Calculated properties

1. SrSnP in P4/nmm: GGA-PBEsol conventional cell volume 165.8 Å³, number of atoms in the cell 6
2. Ba2ZrNbO6 in P4/mmm: GGA-PBEsol unit cell volume 140.7 Å³, number of atoms in the cell 10
3. Cd3GeN in Pm-3m: r2SCAN meta-GGA volume of the unit cell (5 atoms) 94.47 Å³, volume per atom 18.89 Å³
4. KAgPdF6 in P312: r2SCAN meta-GGA unit-cell volume 156.2 Å³, number of formula units Z 1, volume per atom 17.36 Å³
5. MgTaCo2 in Fm-3m: r2SCAN meta-GGA unit cell volume (Z = 4) 216.2 Å³, volume per atom 13.51 Å³
6. SrB2S4 in R3c: r2SCAN meta-GGA unit cell volume (hexagonal axes) 2811 Å³, number of atoms in the cell 126
7. YAu4Sn in P4/mmm: PET-OMat-S (machine-learned potential) volume of the unit cell (6 atoms) 126.2 Å³
8. In3BP3As in P3m1: GFN1-xTB (tight binding) unit cell volume 185.5 Å³, number of atoms in the cell 8